When Nb₃PSe₃ (P6₃/m) is calculated with r²SCAN, the D(E_F) is 0.43 per eV per atom.

When FrV₅Te₈ (C2/m) is calculated with r2SCAN+rVV10, the D(E_F) is 0.43 per eV per atom.